[r2SCAN+rVV10] P-3m1 SnS2(0001) on P41212 SiO2(101): d_min (film–substrate) = 2.01 angstrom, interfacial dipole energy = -1.99 eV
[r2SCAN+U] EuSc2Se4 (space group Pnma, No. 62): mean Eu spin moment together with the spin it induces in its surroundings = 6.98 μ_B
[r2SCAN+rVV10] Tl2CaUSe4 (space group P2/m, No. 10): onset of opposite-spin states below the top of the valence band = 0.33 eV, E_CBM(opposite spin) − E_CBM = 0.84 eV
[r2SCAN+rVV10] WS2(0001) covered by Rh(111) (remark: this method failed a lab check: work of separation): work of interfacial separation = 1.41 J/m2
[HLE17] Ba4Au2BiP (space group Pmmm, No. 47), applied [001]–[010] shear of +2.25%: theoretical minimum direct band gap = 0.931 eV
[r2SCAN+rVV10 with HSE06 band edges] RuAl(111)/SiO2(110) [I-42d] Schottky contact (remark: this method failed a lab check: a barrier's change between two metals on one substrate): ΦBn = 3.08 eV, ΦBp = 4.74 eV
[DFT (PBEsol)] CdZn3S3Te (space group Cm, No. 8), +1.5% uniaxial deformation along [100]: lowest Γ-point phonon frequency excluding acoustic modes (imaginary reported as negative) = 26.86 cm^-1
[r2SCAN meta-GGA] Ba3Np2VO9 (space group P-3m1, No. 164): E_above_hull = 68 meV atom⁻¹, cohesive energy = 6.24 eV per atom, mass density = 7.82 g/cc, ΔHf (incl. SOC) = -3.244 eV per atom